First-principles data

We ran DFT (r2SCAN) on NaSr2IrO6 in P21/c and found that its magnetic moment is 0.00 μB/formula unit.
When BaSrC3 in P21/m is calculated with r2SCAN+rVV10, the magnetic moment is 0.00 μB/formula unit.
When Cs3CoNbO5 in P21/m is calculated with r2SCAN+U, the magnetic moment is 0.00 μB/formula unit.
We ran DFT (r2SCAN) on ScZr3C3Br2 in P2/m and found that its magnetic moment is 0.00 μB/formula unit.
We ran r2SCAN+rVV10 on PbS in Pnma and found that its magnetic moment is 0.00 μB/formula unit.
When MgMnTeSe in Pmm2 is calculated with DFT-LDA (remark: another spin order may be lower), the magnetic moment is 5.0 μB/formula unit.
When KCrVCl6 in P-31c is calculated with r2SCAN+U+rVV10, the magnetic moment is 6.00 μB/formula unit.
When BaVSn2F8 in P-1 is calculated with DFT (PBEsol), the magnetic moment is 2.96 μB/formula unit.
When CuMnF6 in P2/c is calculated with DFT (r2SCAN), the magnetic moment is 0.00 μB/formula unit.
When Cs2EuCl5 in Pnma is calculated with r2SCAN+rVV10, the magnetic moment is 6.0 μB/formula unit.
We ran r2SCAN+rVV10 on CsTi2Bi2H in P4/mmm and found that its magnetic moment is 0.00 μB/formula unit.
When La2Nb2O5Se2 in I4/mmm is calculated with DFT (r2SCAN), the magnetic moment is 1.42 μB/formula unit.
We ran DFT (r2SCAN) on NbCuP2 in I-42d and found that its magnetic moment is 0.00 μB/formula unit.
We ran r2SCAN+U+rVV10 on Cs3HgMn2Br9 in R3m and found that its magnetic moment is 0.00 μB/formula unit.
When NiMn2Se4 in Fd-3m is calculated with WC (remark: doubtful), the magnetic moment is 6.02 μB/formula unit.
When Cu2PdO3 in C2/c is calculated with r2SCAN+U, the magnetic moment is 0.00 μB/formula unit.
We ran r2SCAN+U on BaMgVF6 in P2/m and found that its magnetic moment is 0.00 μB/formula unit.
We ran r2SCAN+rVV10 on SrCu2 in P6/mmm and found that its magnetic moment is 0.00 μB/formula unit.
When CoIr2Pd3 in R32 is calculated with hybrid DFT (HSE06) (remark: doubtful: the cell isn't fully relaxed; another spin order may be lower), the magnetic moment is 5.87 μB/formula unit.
We ran r2SCAN+rVV10 on Tl3HoSe3 in P21/m (remark: 4f moments left out) and found that its magnetic moment is 0.00 μB/formula unit.
When VMn2Co3B3 in Pmma is calculated with DFT (r2SCAN), the magnetic moment is 9.03 μB/formula unit.
When ScZn2Ge2 in P-3m1 is calculated with DFT (r2SCAN), the magnetic moment is 0.00 μB/formula unit.
When HfO2 in Pbcn is calculated with DFT (r2SCAN), the magnetic moment is 0.00 μB/formula unit.
We ran r2SCAN+U on LaCu3AlTc3O12 in P2/c and found that its magnetic moment is 0.00 μB/formula unit.